First-principles data

La3Ni2Cu2Si4 (Immm); r2SCAN; calculated electronic band gap 0.00 eV
Na₂YLaO₄ (P2/m); PBEsol; bulk elastic modulus 78 GPa